1. Sr2Ni2Ir (C2/c): r²SCAN cell volume V 438.6 Å³, number of formula units Z 4
2. Pb2SiGe3 (Cm): r²SCAN+SOC cell volume V 332.1 Å³, number of formula units Z 2
3. Sn3Ge2Pb (I-4m2): r²SCAN cell volume V (12 atoms) 382.4 Å³
4. InGa3O6 (Cm): r²SCAN cell volume V (20 atoms) 234.3 Å³
5. H5NCl2 (Imm2): r²SCAN+D3(BJ) cell volume V (16 atoms) 218.2 Å³
6. SrZn4 (I4/mmm): HSE12 cell volume V (Z = 2) 203.3 Å³
7. Li2PdGa (F-43m): GGA-PBE cell volume V 227.0 Å³, number of atoms in the cell 16, volume per atom 14.19 Å³
8. RhBe3 (P63/mmc): r²SCAN cell volume V 74.64 Å³, number of formula units Z 2, volume per atom 9.330 Å³